First-principles data

At the PBEsol+DMFT level, a NiSeS(001) slab [P2$_1$3] (11.3 Å film) shows an electronic heat capacity coefficient γ of 10.911 mJ/(mol K²). According to PBEsol+DMFT, CoTeI [Pmmn] has an electronic heat capacity coefficient γ of 3.660 mJ/(mol K²). At the r2SCAN+rVV10 level, Cs6PtSb2 [R-3m] shows an energy above hull of 69 meV/atom, a cohesive energy of 2.28 eV/atom, a states at Fermi level of 0.10 per eV per atom, an unenhanced Sommerfeld coefficient of 1.98 mJ/(mol K²), a density of 5.21 g/cm³ and a formation energy with spin-orbit coupling of -0.450 eV/atom. At the r2SCAN meta-GGA level, Ca$_2$Co$_{17}$ intermetallic [R$\bar{3}$m] shows a cohesive energy of 4.40 eV/atom, a states at Fermi level of 0.71 per eV per atom, an unenhanced Sommerfeld coefficient of 31.5 mJ/(mol K²) and a density of 7.45 g/cm³.